Calculated properties

Task: estimate the PET-OMat-S (machine-learned potential) result for Pd₂NiGa (P4/mmm, #123).
Answer: unit cell volume (4 atoms) 55.54 Å³

Task: estimate the r2SCAN meta-GGA result for Lu₁₆Pt₇Ge₈ (Pm, #6).
Answer: unit cell volume (31 atoms) 678.6 Å³

Task: estimate the DFT (PBEsol) result for Ti₃NbCo₄Cu₂ (Amm2, #38).
Answer: unit cell volume (Z = 2) 259.6 Å³ and volume per atom 12.98 Å³

Q: What does HSE06+D3(BJ) give for SbS₂H (R3m, #160)?
A: The unit cell volume (hexagonal axes, Z = 3) is 179.7 Å³.

Q: What does rVV10 give for SnSeTe (C2/m, #12)?
A: The unit cell volume is 356.3 Å³ and the number of atoms in the cell is 12.

Q: What does r2SCAN+U give for LuYCr₂O₈ (I-4m2, #119)?
A: The volume of the unit cell is 308.9 Å³ and the number of formula units Z is 2.

Q: What does DFT (PBE) give for Al2B2N3As (Pmm2)?
A: The volume of the conventional unit cell (8 atoms) is 80.95 Å³.

Q: What does DFT (PBEsol) give for Al2NP (P3m1)?
A: The conventional cell volume is 60.03 Å³ and the number of atoms in the cell is 4.

Q: What does Stillinger-Weber (force field) give for ZnCd₄SeSTe₃ (Cm, #8)?
A: The cell volume V (20 atoms) is 588.9 Å³.

Task: estimate the DFT (PBEsol) result for HgTiO₃ (Imma, #74).
Answer: cell volume 226.9 Å³ and number of formula units Z 4

Q: What does DFT (PBE) give for β′-AuZn?
A: The unit cell volume is 32.42 Å³, the number of formula units Z is 1 and the volume per atom is 16.21 Å³.

Task: estimate the HSE06 hybrid DFT result for Cs₂PdF₃Cl (Amm2, #38).
Answer: unit-cell volume (Z = 2) 383.2 Å³ and volume per atom 27.37 Å³

Task: estimate the PBE+U result for Fe₆SiO₈ (P6₃mc, #186).
Answer: unit cell volume 455.7 Å³ and number of formula units Z 2

Q: What does r2SCAN meta-GGA give for HgGa₄As₄Se (R3m, #160)?
A: The volume of the unit cell (hexagonal axes, Z = 3) is 716.6 Å³ and the volume per atom is 23.89 Å³.

Q: What does r2SCAN meta-GGA give for Ba₂Ir₂RhAuB₄ (C222, #21)?
A: The unit cell volume is 355.7 Å³ and the number of formula units Z is 2.

Q: What does EAM (force field) give for NiPtAu₂ (P2/m, #10)?
A: The volume of the conventional unit cell (Z = 1) is 59.92 Å³.

Q: What does r2SCAN meta-GGA give for BaCu₃S₃ (Pm-3n, #223)?
A: The cell volume (14 atoms) is 270.3 Å³.

Q: What does r2SCAN+U give for Cs₆FeMo₂O₁₀ (P1, #1)?
A: The unit cell volume is 1009 Å³ and the number of atoms in the cell is 38.

Q: What does DFT (PBE) give for PbSnBi₂ (R3m, #160)?
A: The volume of the unit cell (hexagonal axes, Z = 3) is 413.0 Å³ and the volume per atom is 34.42 Å³.

Task: estimate the PET-OMat-S (machine-learned potential) result for CaAgGa₃ (I4mm, #107).
Answer: unit cell volume 207.4 Å³ and number of formula units Z 2

Q: What does HSE06+D3(BJ) give for ScTlTe3 (Cmc21)?
A: The volume of the conventional unit cell (20 atoms) is 620.7 Å³.

Q: What does HSE06 hybrid DFT give for CdMn2ZrO6 (R3)?
A: The unit-cell volume (hexagonal axes) is 346.1 Å³ and the number of atoms in the cell is 30.

Task: estimate the SevenNet-l3i5+D3(BJ) (machine-learned potential) result for H₄MgZnO₄ (C2/m, #12).
Answer: conventional cell volume (20 atoms) 160.7 Å³

Q: What does vdW-DF-cx give for Tl2S (P-3m1)?
A: The unit-cell volume (Z = 1) is 88.74 Å³.